First-principles data

Within r²SCAN with HSE06 band edges, a zirconium dopant on a lanthanum site (ZrLa) in Ba4La3F17 (space group No. 1) (1a site (0.2, 0.89, 0.35), most favorable growth conditions for the defect) is found to have a defect formation energy at the valence band maximum (q = +1) of -5.62 eV, a defect formation energy at the valence band maximum (q = 0) of 0.77 eV, a defect formation energy at the valence band maximum (q = -2) of 15.53 eV and a defect formation energy at the valence band maximum (q = -3) of 23.34 eV.
Within DFT (r2SCAN), a film with its surfaces parallel to the (110) planes of La2Ti2O7 (ca. 12 Å thick, in the ordered crystal's own setting) is found to have a conduction band minimum below the vacuum level of 1.81 eV.
Within r²SCAN+U and HSE06, NiAlF5 (space group No. 71) is found to have a wavenumber of the most intense infrared band of 653 cm⁻¹, an IR intensity of the most intense mode of 598 km/mol, a total integrated IR intensity of 2211 km/mol and a highest polar LO phonon frequency of 865 cm⁻¹.
CsZnInCl6 (space group No. 149) was studied in DFT (PBEsol), where its lowest optical phonon frequency at Γ (imaginary shown as negative) equals 45.67 cm⁻¹.